Computed values

SrCa2P2 (space group P-3m1), at 300 K by r²SCAN+rVV10 -> κ_L along a 4.8 W/(m K), phonon thermal conductivity along b 4.8 W/(m K), lattice thermal conductivity along [001] 4.1 W/(m K)
rutile NiF2, at 300 K by r²SCAN+U -> lattice heat conductivity 19 W/(m K), κ_lat without phonon-isotope scattering 19 W/(m K), κ_L at 100 nm grain size 13 W/(m K), thermal diffusivity of the lattice 6.0 mm²/s, C_V per unit volume 3.11 MJ/(m³ K), C_v-weighted anharmonic phonon linewidth as % of frequency 1.3
SrMg2BiSb (space group P3m1, No. 156), at 300 K by r²SCAN+rVV10 -> lattice heat conductivity 5.0 W/(m K), κ_lat without phonon-isotope scattering 5.0 W/(m K), κ_L at 100 nm grain size 3.2 W/(m K), thermal diffusivity of the lattice 3.9 mm²/s, C_V per unit volume 1.28 MJ/(m³ K), C_v-weighted anharmonic phonon linewidth as % of frequency 0.88
β-Ca2SiO4 (space group P21/c, No. 14), at 300 K by r²SCAN -> κ_L along a 2.6 W/(m K), phonon thermal conductivity along b 3.4 W/(m K), lattice thermal conductivity along [001] 2.6 W/(m K)
KCuPO4 (space group Cmce), at 600 K by r²SCAN -> κ_L along a 1.8 W/(m K), phonon thermal conductivity along b 0.95 W/(m K), lattice thermal conductivity along [001] 0.88 W/(m K)
La2CuP2O (space group C2/m, No. 12), at 600 K by r²SCAN -> κ_L along a 1.8 W/(m K), phonon thermal conductivity along b 3.6 W/(m K), lattice thermal conductivity along [001] 2.0 W/(m K)
YBiOS2 (space group P4/nmm, No. 129), at 600 K by r²SCAN+rVV10 -> κ_L along a 3.2 W/(m K), phonon thermal conductivity along b 3.2 W/(m K), lattice thermal conductivity along [001] 0.84 W/(m K)
Bi2Se2S (space group R3m, No. 160), at 300 K by r²SCAN+rVV10 -> lattice heat conductivity 2.0 W/(m K), κ_lat without phonon-isotope scattering 2.0 W/(m K), κ_L at 100 nm grain size 1.4 W/(m K), thermal diffusivity of the lattice 1.4 mm²/s, C_V per unit volume 1.43 MJ/(m³ K), C_v-weighted anharmonic phonon linewidth as % of frequency 3.6
Ag2Cu2TiS4 (space group I-42m, No. 121), at 300 K by r²SCAN -> lattice heat conductivity 0.73 W/(m K), κ_lat without phonon-isotope scattering 0.73 W/(m K), κ_L at 100 nm grain size 0.56 W/(m K), thermal diffusivity of the lattice 0.38 mm²/s, C_V per unit volume 1.90 MJ/(m³ K), C_v-weighted anharmonic phonon linewidth as % of frequency 6.6
Hf(SO4)2 (space group Pnma, No. 62), at 300 K by r²SCAN -> lattice thermal conductivity along [001] 1.1 W/(m K)
BiIn2Se4 (space group Imma), at 300 K by r²SCAN+rVV10 (remark: metallic, and in good metals electrons carry most of the heat; the lattice part leaves out scattering by electrons, so may be too high) -> κ_L along a 0.75 W/(m K), phonon thermal conductivity along b 0.79 W/(m K), lattice thermal conductivity along [001] 0.69 W/(m K)
BaCuFeF7 (space group Cc, No. 9), at 300 K by r²SCAN+U -> lattice heat conductivity 1.4 W/(m K), κ_lat without phonon-isotope scattering 1.4 W/(m K), κ_L at 100 nm grain size 1.2 W/(m K), thermal diffusivity of the lattice 0.51 mm²/s, C_V per unit volume 2.71 MJ/(m³ K), C_v-weighted anharmonic phonon linewidth as % of frequency 5.4
Cs2AgTaS4 (space group Fddd, No. 70), at 300 K by r²SCAN+rVV10 -> κ_L along a 0.72 W/(m K), phonon thermal conductivity along b 0.34 W/(m K), lattice thermal conductivity along [001] 0.34 W/(m K)
Cs3Fe2F9 (space group P63/mmc), at 300 K by r²SCAN+U -> lattice heat conductivity 0.87 W/(m K), κ_lat without phonon-isotope scattering 0.87 W/(m K), κ_L at 100 nm grain size 0.78 W/(m K), thermal diffusivity of the lattice 0.44 mm²/s, C_V per unit volume 1.99 MJ/(m³ K), C_v-weighted anharmonic phonon linewidth as % of frequency 6.1
MoO3 (space group Pna21), at 300 K by r²SCAN -> lattice heat conductivity 4.8 W/(m K), κ_lat without phonon-isotope scattering 4.8 W/(m K), κ_L at 100 nm grain size 4.2 W/(m K), thermal diffusivity of the lattice 2.2 mm²/s, C_V per unit volume 2.22 MJ/(m³ K), C_v-weighted anharmonic phonon linewidth as % of frequency 2.3
Nd2MgSnO6 (space group P21/c, No. 14), at 300 K by r²SCAN -> κ_L along a 5.3 W/(m K), phonon thermal conductivity along b 4.6 W/(m K), lattice thermal conductivity along [001] 5.2 W/(m K)
Ca5Ga6O14 (space group Cmc21, No. 36), at 300 K by r²SCAN -> lattice heat conductivity 2.3 W/(m K), κ_lat without phonon-isotope scattering 2.3 W/(m K), κ_L at 100 nm grain size 1.8 W/(m K), thermal diffusivity of the lattice 0.96 mm²/s, C_V per unit volume 2.36 MJ/(m³ K), C_v-weighted anharmonic phonon linewidth as % of frequency 3.0
WSb2O6 (space group P21), at 300 K by r²SCAN -> κ_L along a 2.9 W/(m K), phonon thermal conductivity along b 2.0 W/(m K), lattice thermal conductivity along [001] 2.1 W/(m K)
ordered BeTe0.6Se0.4 (space group I-4m2, No. 119), at 600 K by r²SCAN -> lattice heat conductivity 16 W/(m K), κ_lat without phonon-isotope scattering 18 W/(m K), κ_L at 100 nm grain size 9.5 W/(m K), thermal diffusivity of the lattice 8.4 mm²/s, C_V per unit volume 1.93 MJ/(m³ K), C_v-weighted anharmonic phonon linewidth as % of frequency 1.1
SrCaSn2O6 (space group Pmc21), at 600 K by r²SCAN -> κ_L along a 2.7 W/(m K), phonon thermal conductivity along b 2.7 W/(m K), lattice thermal conductivity along [001] 2.7 W/(m K)
Ca2Ge7O16 (space group P-4b2), at 300 K by r²SCAN -> lattice heat conductivity 2.6 W/(m K), κ_lat without phonon-isotope scattering 2.7 W/(m K), κ_L at 100 nm grain size 2.3 W/(m K), thermal diffusivity of the lattice 1.1 mm²/s, C_V per unit volume 2.44 MJ/(m³ K), C_v-weighted anharmonic phonon linewidth as % of frequency 1.6
AlB2-type ZrB2, at 600 K by r²SCAN (remark: metallic, and in good metals electrons carry most of the heat; by r2SCAN, their part is 140 W/(m K) at 300 K; the lattice part leaves out scattering by electrons, so may be too high) -> κ_L along a 41 W/(m K), phonon thermal conductivity along b 41 W/(m K), lattice thermal conductivity along [001] 33 W/(m K)
SmZnPO (space group R-3m, No. 166), at 300 K by r²SCAN -> κ_L along a 11 W/(m K), phonon thermal conductivity along b 11 W/(m K), lattice thermal conductivity along [001] 5.8 W/(m K)
Ba3Si6O12N2 (space group P-3), at 300 K by r²SCAN -> lattice heat conductivity 3.1 W/(m K), κ_lat without phonon-isotope scattering 3.1 W/(m K), κ_L at 100 nm grain size 2.4 W/(m K), thermal diffusivity of the lattice 1.6 mm²/s, C_V per unit volume 1.97 MJ/(m³ K), C_v-weighted anharmonic phonon linewidth as % of frequency 1.7
Ca2BiSbO6 (space group R3, No. 146), at 600 K by r²SCAN -> lattice heat conductivity 2.0 W/(m K), κ_lat without phonon-isotope scattering 2.0 W/(m K), κ_L at 100 nm grain size 1.7 W/(m K), thermal diffusivity of the lattice 0.73 mm²/s, C_V per unit volume 2.75 MJ/(m³ K), C_v-weighted anharmonic phonon linewidth as % of frequency 6.1
Ca2MgRuO6 (space group P21/c, No. 14), at 600 K by r²SCAN -> lattice heat conductivity 2.8 W/(m K), κ_lat without phonon-isotope scattering 2.8 W/(m K), κ_L at 100 nm grain size 2.4 W/(m K), thermal diffusivity of the lattice 0.82 mm²/s, C_V per unit volume 3.41 MJ/(m³ K), C_v-weighted anharmonic phonon linewidth as % of frequency 4.7
Sc2S3 (space group Fddd, No. 70), at 600 K by r²SCAN -> lattice heat conductivity 2.6 W/(m K), κ_lat without phonon-isotope scattering 2.6 W/(m K), κ_L at 100 nm grain size 2.0 W/(m K), thermal diffusivity of the lattice 1.4 mm²/s, C_V per unit volume 1.89 MJ/(m³ K), C_v-weighted anharmonic phonon linewidth as % of frequency 2.9
LiPr2(CN2)2F3 (space group C2/c, No. 15), at 300 K by r²SCAN -> κ_L along a 2.1 W/(m K), phonon thermal conductivity along b 2.4 W/(m K), lattice thermal conductivity along [001] 2.3 W/(m K)
MgZn2WN4 (space group I-42m), at 600 K by r²SCAN -> κ_L along a 16 W/(m K), phonon thermal conductivity along b 16 W/(m K), lattice thermal conductivity along [001] 18 W/(m K)
Ca2OTe (space group P4/nmm), at 300 K by r²SCAN -> lattice heat conductivity 5.1 W/(m K), κ_lat without phonon-isotope scattering 5.2 W/(m K), κ_L at 100 nm grain size 3.9 W/(m K), thermal diffusivity of the lattice 3.1 mm²/s, C_V per unit volume 1.64 MJ/(m³ K), C_v-weighted anharmonic phonon linewidth as % of frequency 2.2
CuNiGaF6 (space group P-31c, No. 163), at 300 K by r²SCAN+U -> lattice heat conductivity 2.0 W/(m K), κ_lat without phonon-isotope scattering 2.0 W/(m K), κ_L at 100 nm grain size 1.9 W/(m K), thermal diffusivity of the lattice 0.68 mm²/s, C_V per unit volume 2.99 MJ/(m³ K), C_v-weighted anharmonic phonon linewidth as % of frequency 4.6
PtGeS4 (space group C2/m, No. 12), at 600 K by r²SCAN+rVV10 -> κ_L along a 1.8 W/(m K), phonon thermal conductivity along b 16 W/(m K), lattice thermal conductivity along [001] 15 W/(m K)